First-principles data

Task: estimate the DFT (r2SCAN) result for TiTa2Ge2 (space group P4/mbm).
Answer: reflectivity for light of wavelength 450 nm 45 %, reflectivity for light of wavelength 550 nm 52 %, reflectivity for light of wavelength 633 nm 56 % and reflectivity for light of wavelength 650 nm 57 %